DFT results

1. LiAlCl4 (I-4): GW (G₀W₀@r2SCAN) calculated band gap 9.13 eV
2. SrSiOS₂ (P2₁2₁2₁): hybrid DFT (HSE06) calculated band gap 4.99 eV
3. rutile-type RhO₂: DFT (r2SCAN) calculated band gap 0.00 eV
4. RbPbCl₃ (Pnma): hybrid DFT (HSE06) calculated band gap 4.14 eV
5. RbKAuAs (Pbcm): hybrid DFT (HSE06) calculated band gap 1.58 eV
6. CaF2-type NiSi₂, uniaxial strain ε = -1.5% along [001]: DFT (r2SCAN) calculated band gap 0.00 eV
7. double perovskite Pb₂MgTeO₆ (R3̄): hybrid DFT (HSE06) calculated band gap 4.02 eV
8. YFe₄Sb₂ (P4₂/mnm): DFT (r2SCAN) calculated band gap 0.00 eV
9. Cs₂AgMoCl₆ (Fm3̄m): r2SCAN+U+rVV10 calculated band gap 2.76 eV
10. YIrBi (F4̄3m): DFT (r2SCAN) calculated band gap 0.00 eV
11. NaInF₂ (R3̄m): HSE06+D3(BJ) calculated band gap 0.00 eV
12. LiRhO₂ (R3̄m), keeping the LiCoO₂ lattice: DFT (PBEsol) (remark: doubtful) calculated band gap 1.22 eV